DFT results

DFT-HSE06 predicts that a slab model of the (110) surface of AuMgSr2 (around 8 Å in thickness, indices relative to the ordered structure's axes) has a vacuum work function of 2.55 eV.
DFT-r2SCAN gives hexagonal InMgSc in P-62m, No. 189 a maximum ρλ over the transport axes of 88.6 ×10⁻¹⁶ Ω m².
r2SCAN+rVV10 predicts that monoclinic PtLa6Se5 in C2/m, No. 12 has a calculated E_gap of 0.00 eV.
r2SCAN+U+rVV10 predicts that monoclinic Co(NO3)2·2H2O in P21/c, No. 14 has a 11 component of the elastic stiffness tensor in Voigt notation of 63.8 GPa, a 12 component of the elastic stiffness tensor in Voigt notation of 17.2 GPa, a 13 component of the elastic stiffness tensor in Voigt notation of 15.2 GPa, a 22 component of the elastic stiffness tensor in Voigt notation of 46.1 GPa, a 23 component of the elastic stiffness tensor in Voigt notation of 26.1 GPa and a 33 component of the elastic stiffness tensor in Voigt notation of 44.7 GPa.
DFT-HSE06 gives In2AlAs2Sb in Imm2 (remark: doubtful: it includes the strain energy of another functional's geometry) an enthalpy of formation of -0.34 eV/atom.
DFT-HSE06 predicts that Cs3Sr(AsO4)2 in C2/m has a maximum magnitude of the atomic-sphere moment μ(O) of 0.40 μ_B.
DFT-r2SCAN gives the orthorhombic BiBaO2Cl(130) surface in Cmcm, No. 63 (BiO2Cl termination above Ba, from the bulk band edges) a surface ionization potential of 5.13 eV.
DFT-r2SCAN predicts that the (010) surface of 6H-SrIrO3 in C2/c (ending in half a plane of SrIrO over 2 O) has a magnetization integrated within the sphere around each topmost Ir atom of 0.02 μ_B.
DFT-r2SCAN predicts that D022 TiAl3 in I4/mmm has a calculated E_gap of 0.00 eV. Experimentally, TiAl3 (phase not stated) has a band gap of 0 eV (metallic, no gap).
DFT-r2SCAN predicts that orthorhombic MnB4 (manganese tetraboride) in Pnnm, No. 58 has an unscreened plasma frequency of 2.52 eV, a v_F,rms of 5.66 ×10⁵ m/s, a ρ·λ of 46.1 ×10⁻¹⁶ Ω m², a minimum plasma energy ħω_p of 1.52 eV, a maximum plasma frequency of 3.06 eV and a resistivity × MFP along the best axis of 32.1 ×10⁻¹⁶ Ω m².
DFT-r2SCAN predicts that SrPdP in P-6m2 has a width of the hyperbolic frequency range of 0.52 eV and a mean imaginary part of the interband dielectric function from 800 to 2500 nm of 7.7.
r2SCAN+rVV10 gives amorphous Al62P25Na13 oxide (remark: a learned potential made the glass; this method failed its lab check; its conductivities tend to be low) a harmonic Allen-Feldman heat conductivity at 300 K of 0.950 W/(m K) and a heat diffusivity at 300 K of 0.450 mm²/s.
DFT-r2SCAN gives orthorhombic Fe3Si (triiron silicide) in Immm, No. 71 an enthalpy of formation of -0.18 eV/atom. Experiment gives Fe3Si (Fm-3m) a formation enthalpy of -93.8 kJ/mol (298 K).
DFT-PBEsol gives D022 Pt3Ta in I4/mmm, No. 139 (in the unit cell of VPt3) a near-Fermi-level density of states (DOS, window half-width ≈ 0.2 eV) of 0.374 states/eV per atom and a ⟨v_F⟩ of 5.546 10⁵ m/s.
DFT-r2SCAN gives monoclinic CuCa3Si3 in C2/m, No. 12 a maximum ρλ over the transport axes of 87.5 ×10⁻¹⁶ Ω m².
DFT-r2SCAN predicts that orthorhombic FeTi2B2 in Cmmm, No. 65 has a mean Bader charge on titanium atoms of 1.45 e, a mean Bader charge on iron atoms of -0.76 e and a mean Bader charge on boron atoms of -1.07 e.